Computed values

Q: What does DFT-HSE06 give for YB3O6 (yttrium metaborate) in No. 122?
A: The calculated smallest direct gap is 7.55 eV.

Q: What does r²SCAN+rVV10 give for Rb2InTe2 in No. 14?
A: The calculated smallest direct gap is 1.92 eV.

Task: estimate the GW (G₀W₀@r²SCAN) result for Sr2HoNbO6 in No. 14 (remark: 4f levels left out).
Answer: calculated smallest direct gap 5.47 eV, quasiparticle weight at the valence band maximum 0.76 and quasiparticle weight at the conduction band minimum 0.80

Q: What does DFT-HSE06 give for Cs2KYBr6 in No. 14?
A: The calculated smallest direct gap is 5.78 eV and the calculated band-gap energy (incl. SOC) is 5.67 eV.

Task: estimate the G₀W₀@r²SCAN result for livingstonite HgSb4S8 (r2SCAN+rVV10 optimized structure).
Answer: calculated smallest direct gap 1.92 eV

Q: What does DFT-HSE06 give for Tl2SrHgBr6 in No. 146?
A: The calculated smallest direct gap is 3.38 eV, the calculated band-gap energy (incl. SOC) is 3.20 eV and the calculated lowest direct bandgap including spin-orbit interaction is 3.36 eV.

Q: What does r²SCAN+rVV10 give for K4SiSe4 in No. 137?
A: The calculated smallest direct gap is 2.67 eV.

Q: What does DFT-HSE06 give for LiInMo3O8 in P3m1?
A: The calculated smallest direct gap is 2.68 eV and the calculated band-gap energy (incl. SOC) is 2.68 eV.

Task: estimate the DFT-HSE06 result for Rb2KTiCl6 in Immm.
Answer: calculated smallest direct gap 2.62 eV

Q: What does DFT-HSE06 give for KFe2Se3 in Cmcm?
A: The calculated smallest direct gap is 2.17 eV.

Task: estimate the DFT-HSE06 result for RbLi2YBr6 in No. 146.
Answer: calculated smallest direct gap 5.55 eV, calculated band-gap energy (incl. SOC) 5.38 eV and calculated lowest direct bandgap including spin-orbit interaction 5.42 eV

Task: estimate the DFT-HSE06 result for ErPuI6 in R-3 (remark: 4f levels left out).
Answer: calculated smallest direct gap 2.56 eV

Q: What does DFT-HSE06 give for ilmenite CoMnO3?
A: The calculated smallest direct gap is 2.35 eV.

Task: estimate the DFT-HSE06 result for Ba2PuSbO6 in No. 87.
Answer: calculated smallest direct gap 2.68 eV

Task: estimate the r²SCAN+U result for SrLa2MnO6 in Pmmn.
Answer: calculated smallest direct gap 2.08 eV

Task: estimate the DFT-HSE06 result for Sr2GeTe4 in No. 11.
Answer: calculated smallest direct gap 1.03 eV, calculated band-gap energy (incl. SOC) 0.72 eV and calculated lowest direct bandgap including spin-orbit interaction 0.90 eV